Computed values

Compound; Symmetry; Theory; Conduction-electron mean free path at room temperature calculated with r2SCAN plus any correction for spin-orbit interaction [nm]; Resistivity due to electron-phonon scattering at room temperature [μΩ-cm]; r2SCAN square-wire resistivity ρ (w = 8 nm, T = 300 K, any SOC correction included) [μΩ-cm]; Drude relaxation time at room temperature (r2SCAN, with any spin-orbit correction) [fs]; Resistivity anisotropy ρ_max/ρ_min (r2SCAN, with any spin-orbit correction); Phonon-limited resistivity at room temperature along the most conductive direction (r2SCAN, with any spin-orbit correction) [μΩ-cm]
Sc5Hf3N8; R-3m; the Boltzmann equation for a metal (on r2SCAN's electron-phonon coupling, with PBEsol's spin-orbit correction); 12.8; 10.23; 26.9; 13.1; 1.01; 10.21